First-principles data

Gd₄FeO₄Se₄ (space group C2/m) by r²SCAN -> Gd 5d projected DOS at the Fermi level (states/eV per Gd atom) 0.033, Gd 4f projected DOS at the Fermi level (states/eV per Gd atom) 0.007, Fe 3d projected DOS at the Fermi level (states/eV per Fe atom) 0.14, O 2p projected DOS at the Fermi level (states/eV per O atom) 0.020, Se 4p projected DOS at the Fermi level (states/eV per Se atom) 0.47
Li₂AuNpO₆ (space group C2/m) by r²SCAN -> formation energy relative to the convex hull 28 meV/atom, E_coh per atom 4.75 eV/atom, calculated density 7.17 g/cm³, energy of formation including the spin-orbit interaction -2.001 eV/atom
SrZnPF (space group P4/nmm) by HSE06 + spin-orbit coupling -> undoped conductivity σ along lattice vector a divided by scattering time τ at 900 K 0.00046 ×10¹⁸ per Ω m s, c-axis electrical conductivity per relaxation time σ/τ of the undoped material at 900 K 2e-05 ×10¹⁸ per Ω m s
Ra₂PuS₆ (space group P4₂/nmc) by r2SCAN+rVV10 -> minimum S–S interatomic distance 2.06 angstrom, closest Pu–S contact distance 2.77 angstrom, closest Ra–S contact distance 3.29 angstrom